Calculated properties

hexagonal Pt2Ba [P6/mmm] by r2SCAN+rVV10 → unit cell volume 76.23 Å³, number of formula units Z 1
Cs3Ag2PuBr9 [P-3m1] by r2SCAN+rVV10 → unit cell volume 515.4 Å³, number of atoms in the cell 15
tetragonal Bi5Na13K2 [I4/mmm] by r2SCAN+rVV10 → unit cell volume 1127 Å³, number of formula units Z 2, volume per atom 28.17 Å³
WPtNi2 [I-4m2] by vdW-DF3-opt2 → unit cell volume 103.3 Å³, number of formula units Z 2
tetragonal CSi2 [I-4m2] by PBEsol → unit cell volume 154.8 Å³, number of formula units Z 4, volume per atom 12.90 Å³
Na2ZnSiS4 [I-4] by PET-OMAD-S (machine-learned potential) → unit cell volume 347.9 Å³, number of atoms in the cell 16
orthorhombic Bi2ScRbCs2 [Ibam] by r2SCAN+rVV10 → unit cell volume 1105 Å³, number of formula units Z 4
triclinic Mn3S4 [P-1] by r2SCAN+rVV10 → unit cell volume (Z = 1) 125.6 Å³